Computed values

At the DFT (r2SCAN) level, a random solid solution of Cu₀.₂₅₄Al₀.₇₄₆ (#225) shows a ΔH_mix of -48.8 meV atom⁻¹, a symmetric Margules parameter W of -0.257 eV per shared site, a ρ of 4.12 g/cm^3 and an excess volume relative to Vegard's law of -0.4 %.
At the DFT (r2SCAN) level, Li₄Al₃Si₃O₁₂Cl (#218) shows a peak electromechanical coupling k² of the shear thickness mode of 2.0 %, a thin-film piezo coefficient e31f (max.) of 0.21 C/m² and a largest energy harvesting figure of merit e31,f²/ε of 0.94 GPa.
According to DFT (r2SCAN), SnNb₃Se₆ (#182) has a Re εr at 633 nm wavelength of 12 and an imaginary part of the dielectric function at 633 nm of 9.7.
According to rVV10, MoV₂S₆ (#148) (under uniaxial strain of +0.8% in the [11-20] direction) has a minimum optical phonon frequency ω_min at the Γ point (imaginary modes negative) of -38.76 cm^-1.
At the r2SCAN+rVV10 level, Cs₂B₁₂Br₁₂ (#148) shows an average volume per atom of 25 Å³/atom.
According to r2SCAN+rVV10, R-3m SrCN2(01-12) on P63/mmc MoS2(0001) has a work per unit area to separate the interface into two free surfaces of 0.37 J m⁻², a d_min (film–substrate) of 3.14 Å and an interfacial dipole energy of -0.47 eV.
At the r2SCAN+U level, Cs₂PbV₃F₁₂ (#12) shows a net μ_spin (SOC) of 7.00 μB per formula unit.
At the HSEsol level, Ba2ZnUO6 (Fm-3m) shows a calculated lowest direct bandgap of 3.70 eV, a calculated E_gap with SO coupling of 3.34 eV, a ρ of 7.81 g/cm^3 and an energy relative to the most stable decomposition products of 18 meV atom⁻¹.
According to DFT (r2SCAN), NiPd₆Pt (#123) has a plasma frequency ωp of 5.44 eV, a root mean square (RMS) electron velocity on the Fermi surface of 3.61 ×10⁵ m/s, a ρ0λ product of 7.92 ×10⁻¹⁶ Ω m², a minimum plasma energy ħω_p of 4.93 eV, a plasma frequency along the direction where it is highest of 5.67 eV and a resistivity scaling figure of merit ρλ for the best axis of 7.34 ×10⁻¹⁶ Ω m².
According to r2SCAN+rVV10, Rb₂KCdBr₅ (#140) has an average volume per atom of 34 Å³/atom.
At the r2SCAN with HSE06 band edges level, an Al vacancy in InAlO₃ (#194) (growth conditions giving the lowest defect formation energy) (remark: further charges may be stable) shows a formation energy in the -3 charge state with the Fermi level at the valence band maximum of 11.63 eV.
According to DFT (r2SCAN), RbAc2IrO6(O2) (P2/m) has a formation enthalpy of -2.0 eV per atom.
According to r2SCAN+rVV10, a neutral Hg vacancy in Hg₂SnSiAs₄ (#82) (under Hg-rich growth conditions, 2a site at x = 0, y = 0, z = 0) has an energy of formation with atoms fixed at their unrelaxed positions of 2.23 eV and a net moment change of 0.0 Bohr magnetons.
According to r2SCAN + spin-orbit coupling, Ca3Si2P4 (P21/c) (remark: The undoped crystal's own electrons and holes change the coefficient by 10 μV/K or more up to 10¹⁸ per cm³ at 900 K, and the second set's often at heavier doping and lower temperature too. Those values hang on the gap, and on giving electrons and holes the same relaxation time. r2SCAN usually makes a gap too narrow. HSE06 gives these bands a gap of 1.52 eV) has an undoped conductivity σ divided by scattering time τ at 600 K of 0.00011 ×10¹⁸ per Ω m s and an undoped conductivity σ divided by scattering time τ at 900 K of 0.0075 ×10¹⁸ per Ω m s.
At the r2SCAN+U level, a (01-12)-oriented CaCo(CO₃)₂ surface (#148) (terminated by half a plane of O over C, O, half a plane of O and CaCo) shows a surface energy per unit area of 0.7 J m⁻².
According to r2SCAN+rVV10, ZnSiO₃ (#127) has a ρ of 3.41 g/cm^3, an energy relative to the most stable decomposition products of 160 meV atom⁻¹ and a cohesion energy of 5.34 eV per atom. Experimentally, ZnSiO3 (amorphous) has a density of 3.86 g/cm³ (glass).
According to r2SCAN+rVV10, C₁₈H₂₄CuN₁₂O₁₀V₂ (#2) has an energy above hull (E_hull) of 336 meV atom⁻¹, a cohesion energy of 4.72 eV per atom and a ρ of 1.84 g/cm^3.
According to r2SCAN+rVV10, Ag₃ThBr₂Cl₆ (#12) has a number of electrons in occupied 4d states per Ag atom of 9.8, a centre of gravity of the occupied Ag 4d states with respect to the Fermi energy of -2.64 eV, a number of electrons in occupied 6d states per Th atom of 2.0, a number of electrons in occupied 5f states per Th atom of 0.6, a centre of gravity of the occupied Th 5f states with respect to the Fermi energy of -2.38 eV and a number of electrons in occupied 4p states per Br atom of 5.4.
At the DFT (r2SCAN) level, Dy2Co3Si5 (C2/c) shows an average Bader volume per Dy atom of 14.9 Å^3, an average Bader volume per Co atom of 13.9 Å^3 and an average Bader volume per Si atom of 14.8 Å^3.
At the r2SCAN+rVV10 level, amorphous Al75Te25 oxide (remark: a learned potential made the glass) shows a mass density of 4.014 g/cm^3, a tensile modulus of 108.864 GPa, an average cation coordination of 4.406, a mean bond length of 1.840 Å and an E_form of -2.598 eV per atom.
At the r2SCAN+rVV10 with HSE06 band edges level, a H interstitial in Ag₂CdSnSeS₃ (#8) (growth conditions giving the lowest defect formation energy) shows a formation energy in the +1 charge state with the Fermi level at the valence band maximum of 0.48 eV, a formation energy in the 0 charge state with the Fermi level at the valence band maximum of 1.58 eV and a formation energy in the -1 charge state with the Fermi level at the valence band maximum of 2.89 eV.
According to r2SCAN+rVV10, PtN2S2 (C2/m) has a pressure coefficient of the band gap dE_g/dP of -68.2 meV/GPa, a calculated dE_g/d ln V of 0.97 eV, a calculated slope of the minimum direct gap vs. ln(V/V0) of 0.32 eV and a bulk modulus B of 14.3 GPa.
According to DFT (r2SCAN), La₃Pd₂AgIn₃ (#189) has a 400–700 nm absorption cross section per volume of a sphere in water in the small-particle limit of 18 μm²/μm³ and a 700–1350 nm absorption cross section per volume of a sphere in water in the small-particle limit of 4.9 μm²/μm³.
At the hybrid DFT (HSE06) level, a P-on-Si substitution next to a P-on-Si substitution in zircon-type HfSiO₄ (remark: shallow levels aren't counted) shows a highest stable charge state of 2 e.